First-principles data

Y2ReB6 in Pbam | r2SCAN meta-GGA | interband ε_2 at 3 eV: 13 | interband ε_2 at 5 eV: 10
InAlN (6.25% In)/In₀.₀₆₂₅Al₀.₈₁₂₅Ga₀.₁₂₅N heterostructure (substrate: AlN(10−10)) | HSE06 + SOC (remark: this method failed a lab check: barrier for holes) | valence band discontinuity ΔE_v (positive if higher in In₀.₀₆₂₅Al₀.₉₃₇₅N): -0.106 eV
Cd0.75Fe0.25Se in P63mc, random alloy | r2SCAN+rVV10 | enthalpy of formation: -0.59 eV per atom
orthorhombic Ir₅Zr₃ in Cmmm, No. 65 | r2SCAN meta-GGA | CIE L*: 78 | a* (CIELAB colour): 0.00 | yellowness (b*): 2 | CIELAB chroma: 2